First-principles data

At the revM06 level, cesium nitrite (CsNO2) (space group P3121, No. 152) shows a unit cell volume (12 atoms) of 235.1 Å³.

At the MACE-MPA-0 (machine-learned potential) level, Pd3Ni3Cd2N2 (space group P4mm, No. 99) (remark: doubtful: it relaxed to a cell whose proportions differ from the given one's by over 8%) shows a unit cell volume of 133.7 Å³, a number of atoms in the cell of 10 and a volume per atom of 13.37 Å³.